Calculated properties

compound	symmetry	case	theory	remark	result
Ga2MoRh3	P4/mmm, tetragonal	-	r²SCAN	-	Mo 4d partial density of states at the Fermi level per eV per Mo atom 1.03; Rh 4d partial density of states at the Fermi level per eV per Rh atom 0.49; Ga 4s partial density of states at the Fermi level per eV per Ga atom 0.024; Ga 4p partial density of states at the Fermi level per eV per Ga atom 0.11
CrFeMnO4	P4122, tetragonal	-	r²SCAN+U	-	mean atoms-in-molecules (AIM) charge on Mn 1.52 e; mean atoms-in-molecules (AIM) charge on Fe 1.88 e; mean atoms-in-molecules (AIM) charge on Cr 1.86 e; mean atoms-in-molecules (AIM) charge on O -1.31 e
O3RuSr (001) surface	C2/m, monoclinic	outermost layer Sr, subsurface O, from the bulk band edges	HSE	-	CBM depth below vacuum 4.11 eV
HfN4Sc4	R-3m, rhombohedral	-	r²SCAN	-	principal EFG component Vzz at the Hf site 1.23 ×10²¹ V/m²; electric field gradient asymmetry η at the hafnium nucleus 0.00; Hf NQCC (absolute value) 100 MHz; highest ν_NQR(Hf) 21.5 MHz
Ga2SeTe2	Cc, monoclinic	positive charge carriers (holes)	HSE06 + spin-orbit coupling	-	maximum power factor divided by relaxation time at room temperature 4.5 ×10¹⁰ W/(m K² s); maximum power factor divided by relaxation time at 600 K 15 ×10¹⁰ W/(m K² s); maximum power factor divided by relaxation time at 900 K 25 ×10¹⁰ W/(m K² s)
Cl6Se4Ta	P-1, triclinic	-	HSE	-	largest magnitude of the magnetisation integrated over one Se-centred atomic sphere 0.14 μ_B
CaAlSiO4F	C2/c	N on O's site, site 8f at 0.1 0.21 0.61	HSE	-	transition level ε(2+/3+) measured from the VBM 0.12 eV; transition level ε(2+/3+) measured down from the CBM 7.15 eV; transition level ε(1+/2+) measured from the VBM 1.45 eV; transition level ε(1+/2+) measured down from the CBM 5.82 eV; transition level ε(0/1+) measured from the VBM 1.62 eV; transition level ε(0/1+) measured down from the CBM 5.65 eV
L12 Pt3Zr	Pm-3m, cubic	-	r²SCAN + spin-orbit coupling	The undoped crystal's own electrons and holes change the coefficient by 10 μV/K or more up to 10²⁰ per cm³ at 300 K, up to 10²⁰ at 600 K and up to 10²⁰ at 900 K, and the second set's often at heavier doping and lower temperature too. Those values, of which some even have their sign reversed, hang on the overlap, and on giving electrons and holes the same relaxation time. HSE06 gives these bands no gap	undoped Seebeck coefficient at room temperature -12 uV/K; undoped Seebeck coefficient at 600 K -20 uV/K; undoped Seebeck coefficient at 900 K -24 uV/K
Fe4Ir3Pd	Pmmm, orthorhombic	-	r²SCAN	-	Fe spin moment magnitude (with SOC) 3.25 μ_B
In5Mg6Zn	P2/m, monoclinic	-	r²SCAN	-	mean Bader atomic volume of magnesium 8.0 Å^3; mean Bader atomic volume of zinc 29.0 Å^3; mean Bader atomic volume of indium 37.1 Å^3
Au3Ba2Zn6	P-62m, hexagonal	-	r²SCAN	-	Ba 5d partial density of states at the Fermi level per eV per Ba atom 0.73; Au 5d partial density of states at the Fermi level per eV per Au atom 0.055; Zn 3d partial density of states at the Fermi level per eV per Zn atom 0.005
tetragonal CuGaTe2 (110)/cubic CdS (110) junction	-	-	r²SCAN+rVV10 with dielectric-dependent hybrid r²SCAN band edges	-	valence band discontinuity ΔEv (positive if higher in the film) 2.00 eV